Calculated properties

Within DFT-r2SCAN, CoNi$_{4}$Zn in P4/mmm, No. 123 is found to have a width of hyperbolic range of 0.00 eV and a mean interband ε2 from 800 to 2500 nm of 58.
CaTi$_{2}$N$_{3}$ in Immm, No. 71 was studied in DFT-r2SCAN, where its width of hyperbolic range equals 0.00 eV and its mean interband ε2 from 800 to 2500 nm equals 9.2.
Within r²SCAN+rVV10, PdTeSe in P3m1, No. 156 is found to have a width of hyperbolic range of 0.00 eV and a mean interband ε2 from 800 to 2500 nm of 52.
Ca$_{3}$MgIn$_{2}$ in P4/mmm, No. 123 was studied in DFT-r2SCAN, where its width of hyperbolic range equals 0.00 eV and its mean interband ε2 from 800 to 2500 nm equals 22.
Y$_{3}$Ru$_{2}$Ga$_{3}$ in Cmcm, No. 63 was studied in DFT-r2SCAN, where its width of hyperbolic range equals 0.00 eV and its mean interband ε2 from 800 to 2500 nm equals 35.
La$_{6}$P$_{3}$OS$_{2}$ in C2/m, No. 12 was studied in r²SCAN+rVV10, where its width of hyperbolic range equals 0.00 eV and its mean interband ε2 from 800 to 2500 nm equals 4.4.
Within DFT-r2SCAN, CaAu$_{2}$AlSi in I-4m2, No. 119 is found to have a width of hyperbolic range of 0.00 eV and a mean interband ε2 from 800 to 2500 nm of 22.
Within DFT-r2SCAN, CaYCu10 in Pmmm is found to have a width of hyperbolic range of 0.00 eV and a mean interband ε2 from 800 to 2500 nm of 33.